Sr2CaO3 [P-3m1], strontium-site vacancy | r²SCAN with HSE06 band edges | ZPL position for electron capture by a center of charge -1: 3.57 eV | reorganization energy for electron capture by the q = -1 defect: 1.00 eV | average vibrational quantum for electron capture by a centre of charge -1: 44 meV | lower-bound Huang-Rhys factor for capture of an electron by the defect with charge -1: 22.9 | classical activation energy for non-radiative electron capture by a centre of charge -1: 1.66 eV | emission peak energy for radiative electron capture in charge state -1: 2.57 eV
rutile (TiO2), indium replacing titanium, growth conditions giving the lowest defect formation energy | r²SCAN with HSE06 band edges (remark: further charges may be stable) | formation energy (E_F = E_g/2): 0.79 eV
Bi2S3 (100)/YNiBi (110) stack | r²SCAN+rVV10 | work of separation: 1.33 J m⁻² | shortest distance across the interface: 2.26 Å
BeAg2TiS4 [I-42m], [100] axis strained by -3%, remaining dimensions unchanged | r2SCAN meta-GGA | calculated energy band gap: 1.13 eV
NaDySSe [R3m] | SevenNet-0 (machine-learned potential) | E_f: -1.79 eV/atom
Zn3Bi2 [P-3m1] | MACE-MPA-0 (machine-learned potential) (remark: without LO-TO splitting) | highest optical phonon frequency at Γ: 130 cm-1
ordered SrTe0.8Se0.2 [I4/mmm], T/K = 300 | r²SCAN+rVV10 | κ_ph: 6.4 W m-1 K-1 | isotopically pure lattice thermal conductivity: 6.5 W m-1 K-1 | lattice thermal conductivity of a polycrystal with 100 nm grains: 4.3 W m-1 K-1 | phononic thermal diffusivity: 5.6 mm²/s | isochoric heat capacity per unit volume: 1.13 MJ/(m³ K) | anharmonic phonon linewidth as a percentage of phonon frequency (weighted by heat capacity): 1.2
BaLaIn [P4/nmm] | r2SCAN meta-GGA | resistivity–mean free path product along the worst axis: 352 ×10⁻¹⁶ Ω m²
Gd2AlGe2 [C2/c] | r2SCAN meta-GGA | magnetic moment on the gadolinium atom: 7.21 μB | magnetic moment on the aluminum atom: -0.04 μB | magnetic moment on the germanium atom: -0.06 μB
ZnBeTe2 [P-4m2] | r²SCAN and r²SCAN+rVV10 | n (E ⊥ c): 2.707 | refractive index for polarisation parallel to the c-axis: 2.723
CrB-type SrGe | r²SCAN+SOC (remark: The undoped crystal's own electrons and holes change the coefficient by 10 μV/K or more up to 10²¹ per cm³ at 300 K, up to 10²¹ at 600 K and up to 10²¹ at 900 K, and the second set's often at heavier doping and lower temperature too. Those values, of which some even have their sign reversed, hang on the overlap, and on giving electrons and holes the same relaxation time. r2SCAN can close a real gap) | thermopower S (undoped, a direction, 300 K): 5 μV K⁻¹ | thermopower S (undoped, a direction, 600 K): 12 μV K⁻¹ | thermopower S (undoped, a direction, 900 K): 19 μV K⁻¹ | thermopower S (undoped, b direction, 300 K): -26 μV K⁻¹ | thermopower S (undoped, b direction, 600 K): -53 μV K⁻¹ | thermopower S (undoped, b direction, 900 K): -78 μV K⁻¹
NaCuS [Pnma], on the lattice of AgCuS | GGA-PBEsol | calculated energy band gap: 0.32 eV
Ni3Cu [C2/m] | r2SCAN meta-GGA | saturation magnetization: 0.53 T | spin polarization at the Fermi level: -65 %
Ca6NbO8 [Fm-3m] | PBEsol+U | total (electronic + ionic) dielectric constant: 13.1
Y3MgPd12 [P4/mmm] | r2SCAN meta-GGA | N(E_F): 0.65 per eV per atom
LiSn2Br6 [Pnnm] | r²SCAN+rVV10 | interband contribution to ε_2 at 0.5 eV: 1.5 | interband contribution to ε_2 at 0.75 eV: 2.3 | interband contribution to ε_2 at 1 eV: 1.5 | interband contribution to ε_2 at 1.25 eV: 0.61 | interband contribution to ε_2 at 1.5 eV: 0.17 | interband contribution to ε_2 at 2 eV: 0.55